Calculated properties

ZnCaSb<sub>2</sub> [I4/mmm]; SG4; Hill shear modulus: 27.50 GPa; Hill-averaged Young's modulus: 68.97 GPa; single-crystal elastic constant C11: 102.5 GPa; single-crystal elastic constant C12: 46.27 GPa; single-crystal elastic constant C13: 26.51 GPa; single-crystal elastic constant C33: 51.56 GPa
Sn2SiGeO8 [I-4m2]; SevenNet-0 (machine-learned potential); Hill shear modulus: 77.69 GPa; Hill-averaged Young's modulus: 204.3 GPa; single-crystal elastic constant C11: 312.7 GPa; single-crystal elastic constant C12: 71.68 GPa; single-crystal elastic constant C13: 129.8 GPa; single-crystal elastic constant C33: 395.6 GPa
BiOsBa<sub>2</sub>O<sub>6</sub> [R-3]; MACE-MPA-0 (machine-learned potential) (remark: doubtful: the cell is unstable against strain in DFT); Hill shear modulus: 25.94 GPa; Hill-averaged Young's modulus: 72.96 GPa; single-crystal elastic constant C11: 173.9 GPa; single-crystal elastic constant C12: 135.3 GPa; single-crystal elastic constant C13: 98.78 GPa; single-crystal elastic constant C33: 163.6 GPa
SnAgCuMgTe<sub>4</sub> [P222], superlattice period 1 + 1; PET-MAD-S 1.6 (machine-learned potential); Hill shear modulus: 14.83 GPa; Hill-averaged Young's modulus: 39.84 GPa; ω<sub>max</sub>(Γ) of the simulation cell: 265.2 1/cm; polycrystalline Poisson's ratio ν (Hill average): 0.344; speed of sound (longitudinal, polycrystalline): 3.399 km/s; aggregate shear-wave velocity V<sub>S</sub>: 1.659 km/s
CdCu<sub>2</sub>SiSe<sub>2</sub>Te<sub>2</sub> [Fmm2]; PET-OMAD-S (machine-learned potential); Hill shear modulus: 21.41 GPa; Hill-averaged Young's modulus: 57.32 GPa; polycrystalline Poisson's ratio ν (Hill average): 0.339; speed of sound (longitudinal, polycrystalline): 3.907 km/s; aggregate shear-wave velocity V<sub>S</sub>: 1.931 km/s; Θ<sub>D</sub> (elastic): 221.9 K
Zn<sub>2</sub>SSe [P3m1]; SevenNet-l3i5 (machine-learned potential); Hill shear modulus: 24.59 GPa; Hill-averaged Young's modulus: 65.20 GPa; single-crystal elastic constant C11: 97.51 GPa; single-crystal elastic constant C12: 50.10 GPa; single-crystal elastic constant C13: 37.86 GPa; single-crystal elastic constant C33: 114.2 GPa
Mg3CdGe8 [R-3m]; MACE-MPA-0 (machine-learned potential); Hill shear modulus: 16.39 GPa; Hill-averaged Young's modulus: 44.35 GPa; single-crystal elastic constant C11: 75.09 GPa; single-crystal elastic constant C12: 33.38 GPa; single-crystal elastic constant C13: 40.56 GPa; single-crystal elastic constant C33: 73.34 GPa
Fe4RuCo4Ni [Pm]; MACE-MPA-0 (machine-learned potential); Hill shear modulus: 65.34 GPa; Hill-averaged Young's modulus: 175.8 GPa; ω<sub>max</sub>(Γ) of the simulation cell: 252.9 1/cm; polycrystalline Poisson's ratio ν (Hill average): 0.345; speed of sound (longitudinal, polycrystalline): 5.646 km/s; aggregate shear-wave velocity V<sub>S</sub>: 2.744 km/s
Al<sub>4</sub>In<sub>2</sub>N<sub>3</sub>P<sub>3</sub> [Cm]; PET-OMAD-S (machine-learned potential); Hill shear modulus: 41.77 GPa; Hill-averaged Young's modulus: 110.0 GPa; polycrystalline Poisson's ratio ν (Hill average): 0.316; H<sub>V</sub> (empirical estimate): 6.307 GPa
PbRbSbBr<sub>4</sub>Cl<sub>2</sub> [C2]; PET-MAD-S 1.6 (machine-learned potential); Hill shear modulus: 3.20 GPa; Hill-averaged Young's modulus: 8.80 GPa; ω<sub>max</sub>(Γ) of the simulation cell: 210.2 1/cm; RbPbSbCl<sub>6</sub>–RbPbSbBr<sub>6</sub> mixing energy (P312 endmembers as reference): -1.159 meV atom⁻¹; polycrystalline Poisson's ratio ν (Hill average): 0.374; speed of sound (longitudinal, polycrystalline): 2.052 km/s
Ag<sub>4</sub>HClBr<sub>2</sub> [P2/m]; SevenNet-0 (machine-learned potential); Hill shear modulus: 8.03 GPa; Hill-averaged Young's modulus: 22.72 GPa; polycrystalline Poisson's ratio ν (Hill average): 0.414; speed of sound (longitudinal, polycrystalline): 2.961 km/s; aggregate shear-wave velocity V<sub>S</sub>: 1.132 km/s; Θ<sub>D</sub> (elastic): 139.0 K
TaCoSi [F-43m]; PBEsol; Hill shear modulus: 119.9 GPa; Hill-averaged Young's modulus: 304.3 GPa; relative total energy (Pnma phase taken as zero): 102.3 meV atom⁻¹; polycrystalline Poisson's ratio ν (Hill average): 0.269; speed of sound (longitudinal, polycrystalline): 6.077 km/s
Ca2Mg3Al [R-3m]; PET-OMAD-S (machine-learned potential); Hill shear modulus: 19.80 GPa; Hill-averaged Young's modulus: 49.28 GPa; single-crystal elastic constant C11: 58.03 GPa; single-crystal elastic constant C12: 17.22 GPa; single-crystal elastic constant C13: 19.31 GPa; single-crystal elastic constant C33: 61.87 GPa
Pb<sub>6</sub>Ca<sub>4</sub>As<sub>6</sub>O<sub>24</sub>BrCl [P-3]; MACE-MPA-0 (machine-learned potential); Hill shear modulus: 26.64 GPa; Hill-averaged Young's modulus: 69.32 GPa; ω<sub>max</sub>(Γ) of the simulation cell: 851.9 1/cm; Ca<sub>2</sub>Pb<sub>3</sub>As<sub>3</sub>O<sub>12</sub>Cl–Ca<sub>2</sub>Pb<sub>3</sub>As<sub>3</sub>O<sub>12</sub>Br mixing energy (P63/m endmembers as reference): -0.044 meV atom⁻¹; polycrystalline Poisson's ratio ν (Hill average): 0.301; speed of sound (longitudinal, polycrystalline): 4.030 km/s
Hg<sub>3</sub>STe<sub>2</sub> [P3m1]; Stillinger-Weber (force field); Hill shear modulus: 16.11 GPa; Hill-averaged Young's modulus: 43.52 GPa; single-crystal elastic constant C11: 70.87 GPa; single-crystal elastic constant C12: 39.44 GPa; single-crystal elastic constant C13: 35.51 GPa; single-crystal elastic constant C33: 76.11 GPa
CaK<sub>2</sub>H<sub>4</sub> [I4/mmm]; PET-MAD-S 1.6+D3(BJ) (machine-learned potential); Hill shear modulus: 16.92 GPa; Hill-averaged Young's modulus: 39.74 GPa; single-crystal elastic constant C11: 50.79 GPa; single-crystal elastic constant C12: 3.75 GPa; single-crystal elastic constant C13: 7.62 GPa; single-crystal elastic constant C33: 43.73 GPa